Computed values

## intermetallic YAl2Sn (#123)
DFT (r2SCAN) results
absorption cross section per unit volume of a small sphere in water from 400 to 700 nm: 12 μm²/μm³
absorption cross section per unit volume of a small sphere in water from 700 to 1350 nm: 4.1 μm²/μm³

## intermetallic MgNiPd4Ga2 (#123)
DFT (r2SCAN) results
absorption cross section per unit volume of a small sphere in water from 400 to 700 nm: 19 μm²/μm³
absorption cross section per unit volume of a small sphere in water from 700 to 1350 nm: 3.3 μm²/μm³

## palladium bismuth antimonide Pd2BiSb (#57)
DFT (r2SCAN) results
absorption cross section per unit volume of a small sphere in water from 400 to 700 nm: 21 μm²/μm³
absorption cross section per unit volume of a small sphere in water from 700 to 1350 nm: 2.9 μm²/μm³

## intermetallic Hf2Ir3Al9 (#63)
DFT (r2SCAN) results
absorption cross section per unit volume of a small sphere in water from 400 to 700 nm: 9.4 μm²/μm³
absorption cross section per unit volume of a small sphere in water from 700 to 1350 nm: 2.6 μm²/μm³